Computed values

monolayer WSe$_{2}$ stacked on monolayer GaSe | r2SCAN+rVV10 | adhesion energy 14.56 meV/Å^2 | interface spacing 3.541 angstrom | interface dipole (ID) 0.009 eV
monolayer HfSeS stacked on monolayer W$_{0.75}$Mo$_{0.25}$Te$_{2}$ | r2SCAN+rVV10 (remark: unreliable, as it has next to no gap) | adhesion energy 15.53 meV/Å^2 | interface spacing 3.604 angstrom | interface dipole (ID) 0.124 eV
HfS3 on HfS2 | r2SCAN+rVV10 | adhesion energy 15.25 meV/Å^2 | interface spacing 3.382 angstrom | interface dipole (ID) -0.082 eV
monolayer GaSe stacked on monolayer SnSe$_{2}$ | r2SCAN+rVV10 | adhesion energy 12.30 meV/Å^2 | interface spacing 3.582 angstrom | interface dipole (ID) -0.047 eV
monolayer W$_{0.25}$Mo$_{0.75}$Se$_{2}$ stacked on monolayer ZrNBr | r2SCAN+rVV10 | adhesion energy 15.10 meV/Å^2 | interface spacing 3.55 angstrom | interface dipole (ID) 0.097 eV
monolayer In2Se3-tet stacked on monolayer SnSe$_{2}$ | r2SCAN+rVV10 (remark: unreliable, as it has next to no gap) | adhesion energy 12.02 meV/Å^2 | interface spacing 3.483 angstrom | interface dipole (ID) -0.063 eV